r²SCAN gives D022 Pt3Ta [I4/mmm, No. 139] a net magnetic moment per formula unit of 0.00 μB.

PBEsol gives FeNbO4 [Cmmm, No. 65] (remark: not the ground state) a net moment of 4.87 μB/formula unit.

r²SCAN+U predicts that CsNiO9P3 [R3, No. 146] has a magnetic moment of 0.00 μB/formula unit.

r²SCAN+rVV10 gives B2CaH10N2 [C2, No. 5] a total spin moment of 0.00 μB per formula unit.

r²SCAN+U+rVV10 gives trirutile CuO6Ta2 a total spin moment per formula unit of 0.00 μB.

rev-vdW-DF2 gives F6KSr3 [R-3m, No. 166] a net magnetic moment per formula unit of 0.00 μB.

r²SCAN+rVV10 gives Al8Cl8O7 [Pmm2, No. 25] a magnetic moment per formula unit of 0.00 μB.

HSE12 gives CdV2Te4 [C2/m] (remark: another spin order may be lower) a net magnetic moment per formula unit of 4.04 μB.